1. La-Zn-Ga compound LaZn5Ga2 in Immm, orthorhombic: MACE-MPA-0 (machine-learned potential) lowest optical-branch frequency at the BZ center (negative for an imaginary mode) 20.64 1/cm
2. Ga3GeCN3 in Pm, monoclinic, at the lattice parameters of Ga3SiCN3: r²SCAN+D3(BJ)-ATM lowest optical-branch frequency at the BZ center (negative for an imaginary mode) 140.6 1/cm, average high-frequency dielectric constant 5.709, isotropically averaged refractive index n(λ → ∞) 2.389
3. InGa3NP2As in Pmm2, orthorhombic, -1.5% equibiaxial strain in (001): r2SCAN meta-GGA lowest optical-branch frequency at the BZ center (negative for an imaginary mode) 77.13 1/cm
4. TiS2, sheet, +3% biaxial strain in its plane: GFN1-xTB (tight binding) lowest optical-branch frequency at the BZ center (negative for an imaginary mode) 175.9 1/cm
5. BAl6P6As in R3m, rhombohedral: HSE06 hybrid DFT lowest optical-branch frequency at the BZ center (negative for an imaginary mode) 53.70 1/cm
6. Al4In3Ga in P4/mmm: PET-OMat-S (machine-learned potential) (remark: doubtful: it relaxed to a cell whose proportions differ from the given one's by over 8%) lowest optical-branch frequency at the BZ center (negative for an imaginary mode) 19.74 1/cm
7. V-Ru-Ir-Ga compound VRuIrGa in F-43m, cubic: GGA-PBEsol lowest optical-branch frequency at the BZ center (negative for an imaginary mode) 177.7 1/cm
8. BaSrZnP2 (barium strontium zinc phosphide) in Cmc2_1, orthorhombic: GGA-PBEsol lowest optical-branch frequency at the BZ center (negative for an imaginary mode) 63.81 1/cm
9. Ca3AlN (calcium aluminum nitride) in Pm-3m, cubic, at the lattice parameters of Ca3GaN: r2SCAN meta-GGA lowest optical-branch frequency at the BZ center (negative for an imaginary mode) 154.8 1/cm, λep 0.280, electron mean free path λ (300 K) 6.396 nm
10. L12 Pt3In in Pm-3m, cubic, +3.6% strain applied along the [001] axis: r2SCAN meta-GGA lowest optical-branch frequency at the BZ center (negative for an imaginary mode) 89.02 1/cm
11. Mg-Sc-Sn compound Mg2ScSn in P4/mmm, tetragonal: DFT-LDA lowest optical-branch frequency at the BZ center (negative for an imaginary mode) 147.1 1/cm
12. Rb2TeS2 in Cmc2_1, orthorhombic: GGA-PBEsol lowest optical-branch frequency at the BZ center (negative for an imaginary mode) 50.10 1/cm